Calculated properties

C10H8Cl4N2Zn (space group P-1) was studied in r²SCAN+rVV10, where its mean Bader basin volume (N) equals 13.4 Å³, its mean Bader basin volume (H) equals 5.9 Å³, its mean Bader basin volume (Zn) equals 12.0 Å³, its mean Bader basin volume (C) equals 10.4 Å³ and its mean Bader basin volume (Cl) equals 31.3 Å³.
C18H14Cl2OTi (space group P-1) was studied in r²SCAN+rVV10, where its mean Bader basin volume (Ti) equals 8.6 Å³, its mean Bader basin volume (H) equals 6.4 Å³, its mean Bader basin volume (C) equals 10.7 Å³, its mean Bader basin volume (O) equals 15.1 Å³ and its mean Bader basin volume (Cl) equals 34.1 Å³.
Ni9Ti2Sc (space group P4/mmm) was studied in r2SCAN, where its mean Bader basin volume (Sc) equals 9.2 Å³, its mean Bader basin volume (Ti) equals 8.8 Å³ and its mean Bader basin volume (Ni) equals 12.6 Å³.
Within r²SCAN+rVV10, SrSbAs (space group Cmm2) is found to have a mean Bader basin volume (Sr) of 19.7 Å³, a mean Bader basin volume (Sb) of 35.5 Å³ and a mean Bader basin volume (As) of 31.1 Å³.
GaCu (space group P6/mmm) was studied in r2SCAN, where its mean Bader basin volume (Cu) equals 13.0 Å³ and its mean Bader basin volume (Ga) equals 17.1 Å³.
Pd4BaGe (space group C2/m) was studied in r2SCAN, where its mean Bader basin volume (Ba) equals 24.4 Å³, its mean Bader basin volume (Pd) equals 19.9 Å³ and its mean Bader basin volume (Ge) equals 15.6 Å³.
Within r2SCAN, Fe5LaP3 (space group Cmcm) is found to have a mean Bader basin volume (La) of 20.5 Å³, a mean Bader basin volume (Fe) of 11.3 Å³ and a mean Bader basin volume (P) of 17.5 Å³.
Within r2SCAN, Co3SrSi2 (space group P6/mmm) is found to have a mean Bader basin volume (Sr) of 16.2 Å³, a mean Bader basin volume (Co) of 14.3 Å³ and a mean Bader basin volume (Si) of 13.2 Å³.
cubic perovskite ZrPbO3 was studied in r2SCAN, where its mean Bader basin volume (Pb) equals 21.3 Å³, its mean Bader basin volume (Zr) equals 9.6 Å³ and its mean Bader basin volume (O) equals 13.7 Å³.
Within r2SCAN, GaPt9Y3B2 (space group P-3m1) is found to have a mean Bader basin volume (Y) of 14.3 Å³, a mean Bader basin volume (Pt) of 21.2 Å³, a mean Bader basin volume (Ga) of 12.0 Å³ and a mean Bader basin volume (B) of 5.5 Å³.
PtTm2 (space group Pnma) was studied in r2SCAN, where its mean Bader basin volume (Tm) equals 17.4 Å³ and its mean Bader basin volume (Pt) equals 35.9 Å³.
Within r2SCAN, FeW2Ta3 (space group P4/mmm) is found to have a mean Bader basin volume (Ta) of 14.8 Å³, a mean Bader basin volume (W) of 18.7 Å³ and a mean Bader basin volume (Fe) of 14.7 Å³.